Calculated properties

a-Si<sub>0.58</sub>Al<sub>0.42</sub>O<sub>1.03</sub>N<sub>0.51</sub>; a learned potential; density ρ: 2.742 g/cm³; number density n: 81.804 atoms/nm³; average cation coordination: 4.103
monoclinic Sc<sub>3</sub>Co<sub>2</sub>Ge<sub>4</sub> (space group C2/m, monoclinic); DFT (r2SCAN); Sc-3d N(E<sub>F</sub>) per eV per Sc atom: 0.70; Co-3d N(E<sub>F</sub>) per eV per Co atom: 0.78; Ge-4s N(E<sub>F</sub>) per eV per Ge atom: 0.017; Ge-4p N(E<sub>F</sub>) per eV per Ge atom: 0.20
orthorhombic Hg<sub>4</sub>ZnSe<sub>2</sub>Te<sub>3</sub> (space group Imm2, orthorhombic), (100)-oriented surface, 4.4 Å slab; DFT (r2SCAN); valence band maximum below the vacuum level: 5.2 eV
tetragonal SrNiC (space group P4/nmm, tetragonal); r²SCAN+rVV10; L*: 74; a* coordinate in CIELAB color space: 8; b* value: 10; chroma in the CIE L*a*b* colour space: 13
orthorhombic GeTeSe (space group Immm, orthorhombic); r²SCAN+rVV10; principal component of the electric field gradient at the germanium site: 2.38 ×10²¹ V/m²; EFG asymmetry (Ge): 0.69; magnitude of the Ge quadrupole coupling constant: 11.3 MHz; position of the highest-frequency peak in the germanium NQR spectrum: 1.81 MHz; principal component of the electric field gradient at the tellurium site: -59.4 ×10²¹ V/m²; EFG asymmetry (Te): 0.45
CaPdZnGa (space group R3m); DFT (r2SCAN); L*: 84; a* coordinate in CIELAB color space: 0.00; b* value: 20; chroma in the CIE L*a*b* colour space: 20
hexagonal Ta<sub>3</sub>C<sub>2</sub>As (space group P6<sub>3</sub>/mmc, hexagonal); DFT (r2SCAN); N(E<sub>F</sub>) with SOC: 0.44 per eV per atom
monoclinic ferrous oxide (FeO) (space group C2/c, monoclinic), (10-1)-oriented surface, on: cation, u: Fe 4; r²SCAN+U with 4 eV on Fe; CO adsorption energy at a metal or metalloid cation site: -0.32 eV; H<sub>2</sub>O adsorption energy at a metal or metalloid cation site: -0.49 eV; CO adsorption energy minus H<sub>2</sub>O adsorption energy on a metal/metalloid cation: 0.17 eV